When BaNi(SeO3)2 (C2/c) is calculated with r²SCAN+U, the Weiss temperature θW is 6.9 K.